Calculated properties

At the r²SCAN + SOC level, CuH (P63mc) (remark: The undoped crystal's own electrons and holes change the coefficient by 10 μV/K or more up to 10¹⁸ per cm³ at 600 K and up to 10¹⁹ at 900 K, and the second set's often at heavier doping and lower temperature too. Those values hang on the gap, and on giving electrons and holes the same relaxation time. r2SCAN usually makes a gap too narrow. HSE06 gives these bands a gap of 1.46 eV) shows a undoped conductivity over relaxation time (a, 600 K) of 0.0055 ×10¹⁸ per Ω m s, a undoped conductivity over relaxation time (a, 900 K) of 0.11 ×10¹⁸ per Ω m s, a undoped conductivity over relaxation time (c, 600 K) of 0.026 ×10¹⁸ per Ω m s and a undoped conductivity over relaxation time (c, 900 K) of 0.49 ×10¹⁸ per Ω m s. According to r²SCAN+rVV10, Y2TaTe5 (P63/mmc, no. 194) has an energy of formation of -1.05 eV/atom. At the GGA-PBEsol level, In4B2N4AsP (Cm) shows a shear modulus (Hill average) of 60.24 GPa, a Young's modulus (Hill average) of 156.8 GPa, a Poisson's ratio (Hill average) of 0.301, a longitudinal speed of sound in a polycrystal of 5.852 km/s, a transverse speed of sound in a polycrystal of 3.122 km/s and an elastic Debye temperature of 426.9 K. According to rev-vdW-DF2, Ru2AlSi (Fm-3m) has a lowest optical phonon at the zone centre (negative if imaginary) of 186.1 cm⁻¹.